Task: estimate the r2SCAN+rVV10 result for Ba2MgHfS5 [Cmc21].
Answer: gap slope with pressure -75.3 meV/GPa, calculated gap slope with log volume 3.56 eV, calculated least direct gap slope with log volume 3.14 eV and hydrostatic bulk modulus 47.2 GPa

Task: estimate the DFT (r2SCAN) result for hexagonal elpasolite Cs$_{2}$NaGaF$_{6}$.
Answer: gap slope with pressure 137 meV/GPa, calculated gap slope with log volume -5.45 eV, calculated least direct gap slope with log volume -5.83 eV and hydrostatic bulk modulus 39.8 GPa

Q: What does DFT (r2SCAN) give for K2NiF4-type Ba$_{2}$SnO$_{4}$?
A: The gap slope with pressure is 67.4 meV/GPa, the calculated gap slope with log volume is -7.41 eV, the calculated least direct gap slope with log volume is -8.39 eV and the hydrostatic bulk modulus is 110 GPa.

Q: What does DFT (r2SCAN) give for Ba$_{2}$Ag$_{5}$BiS$_{6}$ [C2/m]?
A: The gap slope with pressure is 6.5 meV/GPa, the calculated gap slope with log volume is -0.36 eV, the calculated least direct gap slope with log volume is -0.62 eV and the hydrostatic bulk modulus is 54.9 GPa.

Task: estimate the r2SCAN+U result for AlV$_{3}$O$_{6}$ [C2].
Answer: gap slope with pressure -12.5 meV/GPa, calculated gap slope with log volume 1.95 eV, log moment slope with log volume 0.25 and hydrostatic bulk modulus 156 GPa

Task: estimate the r2SCAN+U+rVV10 result for CeMnBr$_{6}$ [P-31m].
Answer: gap slope with pressure -27.6 meV/GPa, calculated gap slope with log volume 0.32 eV, calculated least direct gap slope with log volume 0.26 eV, log moment slope with log volume 0.00 and hydrostatic bulk modulus 11.8 GPa

Q: What does DFT (r2SCAN) give for minium (Pb$_{3}$O$_{4}$)?
A: The gap slope with pressure is 11.5 meV/GPa, the calculated gap slope with log volume is -0.53 eV, the calculated least direct gap slope with log volume is -0.81 eV and the hydrostatic bulk modulus is 46.2 GPa.

Q: What does DFT (r2SCAN) give for La$_{5}$AgS$_{8}$ [I-4]?
A: The gap slope with pressure is -24.0 meV/GPa, the calculated gap slope with log volume is 1.67 eV, the calculated least direct gap slope with log volume is 1.70 eV and the hydrostatic bulk modulus is 69.7 GPa.

Task: estimate the DFT (r2SCAN) result for MgRuO$_{4}$ [P2/c].
Answer: gap slope with pressure -6.1 meV/GPa, calculated gap slope with log volume 0.88 eV, calculated least direct gap slope with log volume 1.03 eV, log moment slope with log volume 0.44 and hydrostatic bulk modulus 144 GPa

Task: estimate the r2SCAN+rVV10 result for K$_{2}$CaCdP$_{2}$ [Ibam].
Answer: gap slope with pressure 149 meV/GPa, calculated gap slope with log volume -4.54 eV, calculated least direct gap slope with log volume -3.91 eV and hydrostatic bulk modulus 30.4 GPa

Q: What does r2SCAN+rVV10 give for C14H8N6Ni2 [C2/c]?
A: The gap slope with pressure is -104 meV/GPa, the calculated gap slope with log volume is 2.37 eV, the calculated least direct gap slope with log volume is 2.11 eV, the log moment slope with log volume is -0.02 and the hydrostatic bulk modulus is 22.9 GPa.

Q: What does r2SCAN+rVV10 give for ordered Mg$_{0.25}$Cd$_{0.75}$Te [Amm2]?
A: The gap slope with pressure is 81.5 meV/GPa, the calculated gap slope with log volume is -3.39 eV, the calculated least direct gap slope with log volume is -3.39 eV and the hydrostatic bulk modulus is 41.6 GPa.

Task: estimate the r2SCAN+U result for Fe$_{10}$O$_{11}$ [P-1].
Answer: gap slope with pressure -16.7 meV/GPa, calculated gap slope with log volume 2.68 eV, log moment slope with log volume 0.11 and hydrostatic bulk modulus 160 GPa

Q: What does r2SCAN+U give for NaMoF$_{6}$ [C2/m]?
A: The gap slope with pressure is -16.4 meV/GPa, the calculated gap slope with log volume is 0.12 eV, the calculated least direct gap slope with log volume is -0.82 eV, the log moment slope with log volume is 0.01 and the hydrostatic bulk modulus is 7.2 GPa.

Q: What does DFT (r2SCAN) give for Ag$_{2}$Ga$_{2}$GeO$_{6}$ [C2/m]?
A: The gap slope with pressure is 23.5 meV/GPa, the calculated gap slope with log volume is -2.85 eV, the calculated least direct gap slope with log volume is -2.14 eV and the hydrostatic bulk modulus is 121 GPa.

Q: What does DFT (r2SCAN) give for Sr$_{3}$Al$_{4}$O$_{9}$ [P-1]?
A: The gap slope with pressure is 39.3 meV/GPa, the calculated gap slope with log volume is -3.53 eV, the calculated least direct gap slope with log volume is -3.69 eV and the hydrostatic bulk modulus is 89.8 GPa.